Simulation summary

formula	space group	method	direct absorption at 589 nm [per μm]	efficiency of an ideal solar cell 0.5 μm thick by direct absorption [%]
CoSbTe	P213	r²SCAN shifted to the HSE06 gap	49	26.5